First-principles data

According to rVV10, ZrSnSe3Te [P3m1, No. 156] has an elastic constant C33 of 37.19 GPa, an elastic constant C44 of 5.27 GPa and a Poisson's ratio (Hill average) of 0.318.

According to r2SCAN, Rh2Ir2Cu [P-3m1, No. 164] has a states at Fermi level with spin-orbit coupling of 1.38 per eV per atom and a cohesive energy with spin-orbit coupling of 5.39 eV/atom.

According to r2SCAN, Pb2UO2(PO4)2 [P-1] has a theoretical least direct gap with spin-orbit coupling of 2.00 eV.

According to r2SCAN, Mn3Pt4Zn [Pmmm, No. 47] has a magnetisation of 0.48 T and a spin polarisation at Fermi level of -19 %.

According to r2SCAN+U, Li4PbNiO6 [C2] has an electrons per atom (filled shells, Pb 6s) of 0.9, a band centre from the valence band top (filled shells, Pb 6s) of -6.78 eV, an electrons per atom (filled shells, Pb 6p) of 0.9, a band centre from the valence band top (filled shells, Pb 6p) of -3.40 eV, an electrons per atom (filled shells, Ni 3d) of 8.0 and a band centre from the valence band top (filled shells, Ni 3d) of -3.40 eV.

According to r2SCAN+rVV10, WTe2 on MoSeS has a binding energy of 17.61 meV/Å², a spacing of 3.614 Å and an interface dipole of -0.143 eV.

At the r2SCAN+rVV10 with HSE06 band edges level, a S substitutional on P in CdSbP [C2, No. 5] (in the growth that favours it most) shows a formation energy with Fermi level in mid gap of 1.04 eV.

At the r2SCAN+rVV10 level, Na8OBr3Cl3 [R-3m, No. 166] shows a volume of 24.3 Å³ per atom.

At the r2SCAN level, ScIr3 [I4/mmm, No. 139] shows an interband ε2 (0.5 eV) of 109, an interband ε2 (0.75 eV) of 69, an interband ε2 (1 eV) of 55, an interband ε2 (1.25 eV) of 43, an interband ε2 (1.5 eV) of 41 and an interband ε2 (2 eV) of 29.

According to r2SCAN, LiAgPd2F6 [R3, No. 146] has a net moment of 0.00 μB per atom.

At the r2SCAN level, φ-Mn3Al10 shows a mean Bader basin volume (Mn) of 20.9 Å³ and a mean Bader basin volume (Al) of 13.0 Å³.

At the r2SCAN with HSE06 band edges level, a Mg self-interstitial in ordered Mg0.75Hg0.25S [Pmn2_1, No. 31] (in the growth that favours it most) (remark: further charges may be stable) shows a formation energy with Fermi level at valence band top (charge +2) of -1.33 eV, a formation energy with Fermi level at valence band top (charge +1) of 0.92 eV and a formation energy with Fermi level at valence band top (charge 0) of 2.72 eV.

At the r2SCAN level, ScCr6P4 [P-6m2, No. 187] shows a resistivity times mean free path along worst axis of 60.2 ×10⁻¹⁶ Ω m².

At the r2SCAN+rVV10 level, BiGaAl2Se6 [C2/c, No. 15] shows a theoretical least direct gap of 2.25 eV and a theoretical band gap with spin-orbit coupling of 1.59 eV.

According to r2SCAN, SmRuGe [P4/nmm, No. 129] has a states at the Fermi level per eV per atom of its element (Sm 5d) of 0.91, a states at the Fermi level per eV per atom of its element (Ru 4d) of 0.67, a states at the Fermi level per eV per atom of its element (Ge 4s) of 0.011 and a states at the Fermi level per eV per atom of its element (Ge 4p) of 0.33.

According to r2SCAN, Li2SmScFe2H12 [I-42d] has an energy of formation of -0.50 eV per atom.